Calculated properties

SrGa12O19 [P63/mmc] was studied in DFT (r2SCAN), where its density equals 6.15 g/cm³, its energy above competing phases equals -3 meV/atom and its cohesive energy equals 4.98 eV/atom. Within r2SCAN+rVV10, CoV2S6 [No. 12] (at 600 K) is found to have a frequency below which heat is carried (50%) of 71 cm-1 and a frequency below which heat is carried (90%) of 195 cm-1. Sr4GeSe5 [No. 79] was studied in r2SCAN+rVV10, where its bulk over shear modulus equals 1.98, its longitudinal sound speed equals 4.04 km/s, its transverse sound speed equals 2.22 km/s, its mean sound speed equals 2.47 km/s, its Debye temperature equals 239 K and its minimum lattice thermal conductivity equals 0.50 W/(m K). Within r2SCAN+rVV10, NaGdCl4 [P-1] is found to have a net moment of 0.00 μB per atom. Sc10Sb3Te3 [No. 189] was studied in DFT (r2SCAN), where its net moment equals 0.00 μB per atom. Within r2SCAN+U shifted to the HSE06 gap, CrSn(SO4)2 [No. 12] is found to have a refractive index at long wavelengths of 1.77, an electronic permittivity of 3.13, a refractive index at 589 nm of 1.80, a birefringence at long wavelengths of 0.049, a birefringence at 589 nm of 0.055 and a Abbe number of 34. P42/nmc ZrO2(001) on Fm-3m LiF(100), fit 2 was studied in r2SCAN+rVV10 with HSE06 band edges, where its valence offset (film less substrate) equals 1.86 eV and its conduction offset (film less substrate) equals -4.30 eV. Within r2SCAN+rVV10, Ag2TeBr6 [No. 148] is found to have an energy above hull of 3 meV/atom, a cohesive energy of 2.38 eV/atom, a density of 5.23 g/cm³ and a formation energy with spin-orbit coupling of -0.404 eV/atom. MnCoAl [No. 107] was studied in WC, where its net moment equals 0.96 μB per atom. ScNiPdSn [F-43m] was studied in DFT (r2SCAN), where its states at the Fermi level per eV per atom of its element (Sc 3d) equals 0.50, its states at the Fermi level per eV per atom of its element (Ni 3d) equals 0.60, its states at the Fermi level per eV per atom of its element (Pd 4d) equals 0.25, its states at the Fermi level per eV per atom of its element (Sn 5s) equals 0.032 and its states at the Fermi level per eV per atom of its element (Sn 5p) equals 0.42. The vacancy-N pair (V_W–N_S) in 2H-tungsten disulfide [No. 194] was studied in hybrid DFT (HSE06) (remark: N_S–v_W(-3) may not be converged; shallow levels aren't counted), where its lowest stable charge equals -3 e. Within GW (G₀W₀@r2SCAN), Zn3S2Te [Imm2] is found to have a calculated band gap of 2.48 eV. Within HSE06 + spin-orbit coupling, holes in PdGeO4 [No. 12] is found to have a Seebeck coefficient at 900 K (doping 1e+18 per cm³) of 843 μV/K, a Seebeck coefficient at 900 K (doping 1e+19 per cm³) of 645 μV/K, a Seebeck coefficient at 900 K (doping 1e+20 per cm³) of 447 μV/K and a Seebeck coefficient at 900 K (doping 1e+21 per cm³) of 254 μV/K. K2Zn4Mn2Si4O15 [Imm2] was studied in r2SCAN+U, where its energy above hull equals 10 meV/atom and its density equals 3.60 g/cm³. Within r2SCAN+rVV10, ordered K2.5Li0.5Bi [No. 194] is found to have a nearest neighbours (Li–Bi) of 2.65 Å, a nearest neighbours (K–Li) of 3.53 Å and a nearest neighbours (K–Bi) of 3.54 Å. Within DFT (r2SCAN), VCoSi on top of 6H-SiC(000-1) is found to have an interface energy of 2.64 J/m².